Within r2SCAN+rVV10, the NbO(110)–W(110) interface is found to have a work of separation of 3.72 J/m2, a metal–substrate work of adhesion Wa (not exceeding 2σ_metal) of 3.72 J/m2, a Young contact angle θY of 93 deg and an interlayer distance at the interface of 1.82 Å.
Mg6MnO8 (Fm-3m) was studied in r2SCAN+U+rVV10, where its B0 equals 155 GPa.
cubic Ar(111) on cubic HfO2(111) was studied in r2SCAN+rVV10 with HSE06 band edges, where its Ev(Ar) - Ev(HfO2) equals -3.31 eV and its Ec(Ar) - Ec(HfO2) equals 1.67 eV.
FeSn2F6 (P-1) was studied in HSE06 hybrid DFT, where its max abs(m) in Fe atomic spheres equals 3.47 μ_B.
Within r2SCAN meta-GGA, CaZn2Al2Ge2 (P-6m2) is found to have a net magnetic moment μ of 0.00 μB/atom.
Within r2SCAN+rVV10, Zr2Te3F2 (P-1) is found to have a ΔEf of -2.08 eV/atom.
Within r2SCAN+rVV10, RbKS2 (P-62m) is found to have a ⟨q_Bader⟩(Rb) of 0.79 e, a ⟨q_Bader⟩(K) of 0.81 e and a ⟨q_Bader⟩(S) of -0.80 e.
Within r2SCAN meta-GGA, ScHTe (#194) is found to have a net magnetic moment μ of 0.00 μB/atom.
Within r2SCAN meta-GGA, Ti2Pd2Cu2InGa (#115) is found to have an absorption cross section per unit volume of a small sphere in water from 400 to 700 nm of 12 μm²/μm³ and an absorption cross section per unit volume of a small sphere in water from 700 to 1350 nm of 5.6 μm²/μm³.
Ti3NiPd2Ge3 (titanium nickel palladium germanide) (#38) (uniaxially strained by +3% along [100]) was studied in DFT (PBEsol), where its lowest ω_opt(Γ) (< 0 if imaginary) equals 86.20 1/cm.
K2Cu2NpSe4 (C2/m) was studied in r2SCAN+rVV10, where its principal component of the electric field gradient at the potassium site equals -0.83 ×10²¹ V/m², its EFG asymmetry parameter η at the K site equals 0.16, its unsigned quadrupole coupling constant (QCC) of K equals 1.21 MHz, its highest nuclear quadrupole resonance frequency of potassium equals 0.609 MHz, its principal component of the electric field gradient at the copper site equals -1.43 ×10²¹ V/m² and its EFG asymmetry parameter η at the Cu site equals 0.88.
ReCl3 (rhenium chloride) (#166) (calculated at 300 K) was studied in r2SCAN+rVV10, where its force from third-order IFCs as % of that from second-order IFCs at classical thermal displacements equals 14, its four-phonon scattering as a percentage of all scattering of heat-carrying phonons equals 10 and its percent of lattice heat conduction due to interband phonon tunneling equals 13.